r2SCAN run on Sc5CoAl4 in P4/mmm finished: mean atomic volume = 18.5 A^3/atom
r2SCAN run on Ce3 N8 Np1 Sr3 in #166 finished: mean atomic volume = 17.7 A^3/atom
r2SCAN run on Ba4 C3 Ge1 in #12 finished: mean atomic volume = 30.5 A^3/atom
r2SCAN run on Ge1 Hg2 P4 Si1 in #82 finished: mean atomic volume = 21.8 A^3/atom
r2SCAN+rVV10 run on AgCuAl2Te4 in I-42m finished: mean atomic volume = 28.5 A^3/atom
optB86b-vdW run on MgP2 in P63/mmc, no spin finished: mean atomic volume = 17.3 A^3/atom
r2SCAN+rVV10 run on Hg1 S4 W2 in #155 finished: mean atomic volume = 20.1 A^3/atom
r2SCAN run on Ag2 Ga1 Sr1 in #62 finished: mean atomic volume = 22.6 A^3/atom
optB86b-vdW run on InSn2Se4 in R-3m finished: mean atomic volume = 26.2 A^3/atom
r2SCAN+rVV10 run on Fr2Rb5O2Br3 in I4/mmm finished: mean atomic volume = 35.6 A^3/atom
r2SCAN run on Pd1 Y1 in #63 finished: mean atomic volume = 22.3 A^3/atom
r2SCAN run on As4 Hf2 Ta3 in #8 finished: mean atomic volume = 19.8 A^3/atom